Calculations on GdCrO3 (space group Pnma) (at 300 K) with r²SCAN+U yield a median MFP of heat-carrying phonons of 95 nm, a median vg (heat carriers) of 3.2 km s⁻¹ and a τ_median of heat-conducting phonons of 28 ps. Calculations on the (0001) Co3Fe2Ge surface (space group P-3m1) (terminated by half a plane of Ge, with Co beneath) with r²SCAN yield a sphere-integrated magnetisation of the outermost cobalt atoms of 1.89 Bohr magnetons and a sphere-integrated magnetisation of the outermost iron atoms of 3.06 Bohr magnetons.